Computed values

At the r2SCAN+rVV10 level, Zr2N2Po (#164) (remark: another defect is cheaper) shows a minimum site-exchange energy of two unlike atoms of 9.54 eV.
At the r2SCAN level, Ag2Cd2InV3O12 (#9) (elements: metals) shows a minimum site-exchange energy of two unlike atoms of 0.04 eV.